Calculated properties

La2Cu2In intermetallic (space group P4/mbm) was studied in r²SCAN, where its unit cell volume (Z = 2) equals 242.7 Å³.
K4Na2AsBi (space group P-6m2) was studied in GAM, where its unit-cell volume (Z = 1) equals 314.8 Å³ and its volume per atom equals 39.35 Å³.
BaMnAl3 intermetallic (space group Pm-3m) was studied in optB88-vdW, where its conventional cell volume equals 108.2 Å³, its number of atoms in the cell equals 5 and its volume per atom equals 21.65 Å³.
Within r²SCAN, Mg2La3In4 intermetallic (space group C2/m) is found to have a unit cell volume of 517.8 Å³ and a number of atoms in the cell of 18.
Within r²SCAN, Li2Cu3Al (space group P63/mmc) is found to have a unit-cell volume of 166.9 Å³, a number of formula units Z of 2 and a volume per atom of 13.91 Å³.
Within PBE, chromium cobalt silicide (CrCoSi) (space group Pnma) is found to have a cell volume of 142.8 Å³, a number of atoms in the cell of 12 and a volume per atom of 11.90 Å³.
LiHfRhPb (space group F-43m) was studied in r²SCAN, where its unit cell volume (16 atoms) equals 272.8 Å³.
beta′-MoO3 (space group P21/c) was studied in MACE-MPA-0 (machine-learned potential) (remark: doubtful), where its volume of the conventional unit cell equals 470.5 Å³ and its number of formula units Z equals 8.
Within HSE06, Bi3SbSe3 (space group P21/m) is found to have a unit cell volume (14 atoms) of 467.1 Å³ and a volume per atom of 33.37 Å³.
Within PBE, strontium hafnium zirconium oxide (Sr2HfZrO6) (space group C2/m) is found to have a volume of the unit cell of 281.7 Å³, a number of formula units Z of 2 and a volume per atom of 14.08 Å³.
Within PBEsol, gallium carbide (Ga4C3) (space group R-3m) is found to have a unit-cell volume (hexagonal axes, Z = 3) of 257.3 Å³.
Within PBE+D3(BJ), titanium tetrachloride (space group P2/c) is found to have a unit-cell volume of 246.0 Å³ and a number of atoms in the cell of 10.
Within PBEsol, titanium vanadium sulfide (TiVS2) (space group P-31m) is found to have a volume of the unit cell of 162.4 Å³ and a number of formula units Z of 3.
Within MS-B86bl, YAuInAl4 intermetallic (space group P4/mmm) is found to have a volume of the unit cell (7 atoms) of 140.2 Å³.
Within r2SCANh, LiLa12Ag3Ge4S28 (space group P3) is found to have a unit cell volume of 1113 Å³, a number of atoms in the cell of 48 and a volume per atom of 23.19 Å³.
hafnium disilicide (space group P6222) was studied in HSE06, where its unit cell volume equals 144.4 Å³, its number of atoms in the cell equals 9 and its volume per atom equals 16.04 Å³.